Simulation summary

At the r²SCAN+U level, FeBiO₄ (space group P2/c) shows a volume of the conventional unit cell (12 atoms) of 141.8 Å³.
According to PET-OMAD-S+D3(BJ) (machine-learned potential), Mg₃ICl₅ (space group P31m) has a conventional cell volume of 209.8 Å³ and a number of formula units Z of 1.
According to DFT (r2SCAN), Zn₂NiRh (space group I4/mmm) has a unit cell volume (Z = 2) of 99.91 Å³.
At the DFT-PBEsol level, SnRhIrLaP (space group P4/nmm) shows a conventional cell volume (Z = 2) of 184.3 Å³ and a volume per atom of 18.43 Å³.
According to DFT (r2SCAN), V₂Cd₃O₈ (space group Pmc2₁) has a unit cell volume of 364.0 Å³ and a number of atoms in the cell of 26.
At the DFT (r2SCAN) level, Bi₂HgCa₃ (space group P3̄m1) shows a unit cell volume (Z = 2) of 366.2 Å³.
At the DFT-PBEsol level, MgSi₂ (space group P3̄m1) shows a unit-cell volume (Z = 1) of 57.10 Å³.
At the optB88-vdW level, ZnBeSe₂ (space group P3m1) shows a cell volume of 81.89 Å³, a number of formula units Z of 1 and a volume per atom of 20.47 Å³.
At the PET-MAD-S 1.6 (machine-learned potential) level, ReO3-type WO₃ shows a conventional cell volume of 54.68 Å³ and a number of atoms in the cell of 4.
According to DFT-PBEsol, ordered HgTe₀.₂₅Se₀.₇₅ (space group P4̄3m) has a volume of the conventional unit cell of 241.8 Å³ and a number of atoms in the cell of 8.
At the PET-OMat-S (machine-learned potential) level, Fe2Pd3 (space group I4/mmm) shows a unit cell volume (Z = 2) of 144.6 Å³.
According to DFT-PBEsol, Zr8Si3Ge (space group P422) has a cell volume (12 atoms) of 228.0 Å³.